Computed values

Calculations on GeNiSi (F-43m) with PBEsol+DMFT yield an electronic specific-heat coefficient γ of 2.418 mJ/(mol K²). With r²SCAN, quasi-harmonic to first order, at constant pressure, with the electrons' part, if any, we obtain for Ga2La2Si3 (C2/m) a constant-pressure heat capacity Cp at 300 K computed with the r2SCAN functional of 167.3 J/(mol K). With DFT-r2SCAN, we obtain for Ga3PdY2Zn4 (P-4m2) an energy above the convex hull of 53 meV/atom, an E_coh of 3.21 eV per atom, a DOS(EF) of 0.42 per eV per atom, an unenhanced Sommerfeld coefficient γ of 9.9 mJ/(mol K²) and a ρ of 7.00 g/cm^3. Calculations on AlC2Nb3 (P63/mmc) with DFT-r2SCAN yield a S_vib at 50 K of 3.6 J/(mol K), a S_vib at 100 K of 23.4 J/(mol K), a S_vib at 200 K of 73.2 J/(mol K), a S_vib at 298 K of 115.2 J/(mol K), a S_vib at 600 K of 205.2 J/(mol K) and a S_vib at 1000 K of 278.4 J/(mol K).